First-principles data

r2SCAN meta-GGA run on Ba2ScGaO5 (Imma) finished: magnetic moment per formula unit = 0.00 μB
WC run on Fe6SiSnGe (P-6) (remark: another spin order may be lower) finished: total magnetic moment = 12.31 μB per formula unit
r2SCAN meta-GGA run on PdNi (R-3m) finished: net magnetic moment = 1.17 μB/formula unit
r2SCAN meta-GGA run on Sc2HfCo2 (C2/c) finished: magnetic moment per formula unit = 0.00 μB
r2SCAN meta-GGA run on ZnBe2N2 (Imm2) finished: total spin moment = 0.00 μB/formula unit
r2SCAN meta-GGA run on Sb2S3 (antimony trisulfide) (Fdd2) finished: total spin moment per formula unit = 0.00 μB
r2SCAN meta-GGA run on CeCrB4 (Cmmm) finished: magnetic moment = 0.00 μB per formula unit
HSE06 hybrid DFT run on Ca3AlSbO7 (I4mm) finished: net moment per formula unit = 0.00 μB
SCAN run on Sr6HfO8 (Fm-3m) finished: net magnetic moment = 0.00 μB per formula unit
r2SCAN+rVV10 run on Fr2VAs2 (Ibam) finished: net magnetic moment per f.u. = 0.00 μ_B
rev-vdW-DF2 run on β-gold monoselenide finished: magnetic moment per formula unit = 0.00 μB
r2SCAN meta-GGA run on AgZnGaS3 (Cm) finished: net magnetic moment = 0.00 μB/formula unit
r2SCAN meta-GGA run on CdPtF4 (I4/mcm) finished: magnetic moment = 0.00 μB/formula unit
PBEsol+SOC run on Fe3PbSi2 (P-6m2) (remark: another spin order may be lower) finished: magnetic moment per formula unit = 4.54 μB
r2SCAN meta-GGA run on Fe2PtPdNi4 (P4/mmm) (remark: another spin order may be lower) finished: total magnetic moment = 10.42 μB per formula unit
optB88-vdW run on Mo6Co7 (R-3m) finished: net moment = 2.07 μB/formula unit
r2SCAN meta-GGA run on HfSnO4 (P2/c) finished: total magnetic moment per formula unit = 0.00 μB
HSE06+D3 run on Rb2O (P-3m1) finished: magnetic moment = 0.00 μB per formula unit
r2SCAN+rVV10 run on B3C2N3 (R-3c) finished: total magnetic moment = 0.00 μB per formula unit
PBEsol+U run on NiTa2O6 (nickel tantalate) (Cmmm) (remark: not the ground state) finished: net moment per formula unit = 2.00 μB
DFT (PBEsol) run on Ca2Au2CoNiP4 (C222) (remark: doubtful: the cell isn't fully relaxed) finished: magnetic moment = 0.00 μB per formula unit
r2SCAN+rVV10 run on Sc4Bi3Te (Pmm2) finished: magnetic moment per formula unit = 0.00 μB
r2SCANh run on Ba8In8O19 (Cm) finished: net moment per formula unit = 0.00 μB
DFT (PBE) run on Ta4WC5 (I4/m) finished: magnetic moment = 0.00 μB per formula unit